Calculated properties

RbMnP$_2$O$_7$ in P2$_1$/c by r2SCAN+U => 46 component of the elastic stiffness tensor in Voigt notation -2.6 GPa
Pb2UO2(PO4)2 in P-1 by DFT-r2SCAN => 44 component of the elastic stiffness tensor in Voigt notation 14.8 GPa, 55 component of the elastic stiffness tensor in Voigt notation 30.1 GPa, 66 component of the elastic stiffness tensor in Voigt notation 17.4 GPa, 14 component of the elastic stiffness tensor in Voigt notation -2.9 GPa, 15 component of the elastic stiffness tensor in Voigt notation -2.9 GPa, 16 component of the elastic stiffness tensor in Voigt notation -4.6 GPa
Ca2Mg3Ir2Ga in Cm by DFT-r2SCAN => 11 component of the elastic stiffness tensor in Voigt notation 73.0 GPa, 12 component of the elastic stiffness tensor in Voigt notation 36.3 GPa, 13 component of the elastic stiffness tensor in Voigt notation 33.1 GPa, 22 component of the elastic stiffness tensor in Voigt notation 110 GPa, 23 component of the elastic stiffness tensor in Voigt notation 54.8 GPa, 33 component of the elastic stiffness tensor in Voigt notation 88.2 GPa
NbWPt$_6$ in P$\bar{6}$m2 by DFT-r2SCAN => 11 component of the elastic stiffness tensor in Voigt notation 475 GPa, 12 component of the elastic stiffness tensor in Voigt notation 210 GPa, 13 component of the elastic stiffness tensor in Voigt notation 190 GPa, 33 component of the elastic stiffness tensor in Voigt notation 453 GPa, 44 component of the elastic stiffness tensor in Voigt notation 84.3 GPa
SrZnSb in C2/m by r2SCAN+rVV10 => 46 component of the elastic stiffness tensor in Voigt notation -3.4 GPa
Y3In5O12 in Ia-3d by DFT-r2SCAN => 11 component of the elastic stiffness tensor in Voigt notation 214 GPa, 12 component of the elastic stiffness tensor in Voigt notation 105 GPa, 44 component of the elastic stiffness tensor in Voigt notation 59.3 GPa
Zr$_2$Ir$_3$PtSi$_4$ in P$\bar{4}$m2 by DFT-r2SCAN => 11 component of the elastic stiffness tensor in Voigt notation 286 GPa, 12 component of the elastic stiffness tensor in Voigt notation 168 GPa, 13 component of the elastic stiffness tensor in Voigt notation 199 GPa, 33 component of the elastic stiffness tensor in Voigt notation 281 GPa, 44 component of the elastic stiffness tensor in Voigt notation 74.6 GPa, 66 component of the elastic stiffness tensor in Voigt notation 99.7 GPa
LaMgPd2In4 in Amm2 by DFT-r2SCAN => 11 component of the elastic stiffness tensor in Voigt notation 100 GPa, 12 component of the elastic stiffness tensor in Voigt notation 71.9 GPa, 13 component of the elastic stiffness tensor in Voigt notation 62.1 GPa, 22 component of the elastic stiffness tensor in Voigt notation 119 GPa, 23 component of the elastic stiffness tensor in Voigt notation 51.4 GPa, 33 component of the elastic stiffness tensor in Voigt notation 110 GPa
Al$_{10}$Ru$_{2}$U in Cmcm by DFT-r2SCAN => 44 component of the elastic stiffness tensor in Voigt notation 69.6 GPa, 55 component of the elastic stiffness tensor in Voigt notation 68.7 GPa, 66 component of the elastic stiffness tensor in Voigt notation 67.0 GPa
CoIr$_4$Al$_5$ in P4/mmm by DFT-r2SCAN => 11 component of the elastic stiffness tensor in Voigt notation 415 GPa, 12 component of the elastic stiffness tensor in Voigt notation 146 GPa, 13 component of the elastic stiffness tensor in Voigt notation 162 GPa, 33 component of the elastic stiffness tensor in Voigt notation 340 GPa, 44 component of the elastic stiffness tensor in Voigt notation 146 GPa, 66 component of the elastic stiffness tensor in Voigt notation 146 GPa
Y$_8$SiAs$_3$Te$_4$ in R$\bar{3}$m by r2SCAN+rVV10 => 11 component of the elastic stiffness tensor in Voigt notation 134 GPa, 12 component of the elastic stiffness tensor in Voigt notation 35.6 GPa, 13 component of the elastic stiffness tensor in Voigt notation 50.4 GPa, 33 component of the elastic stiffness tensor in Voigt notation 117 GPa, 44 component of the elastic stiffness tensor in Voigt notation 61.4 GPa, 14 component of the elastic stiffness tensor in Voigt notation -20.8 GPa
BaPt$_5$Ga$_2$ in Immm by DFT-r2SCAN => 11 component of the elastic stiffness tensor in Voigt notation 183 GPa, 12 component of the elastic stiffness tensor in Voigt notation 110 GPa, 13 component of the elastic stiffness tensor in Voigt notation 96.7 GPa, 22 component of the elastic stiffness tensor in Voigt notation 273 GPa, 23 component of the elastic stiffness tensor in Voigt notation 103 GPa, 33 component of the elastic stiffness tensor in Voigt notation 194 GPa